| Compound | Symmetry | Theory | Formation energy [eV per atom] |
|---|---|---|---|
| tetragonal RbNaTcO4 | I-4 | r²SCAN | -1.7 |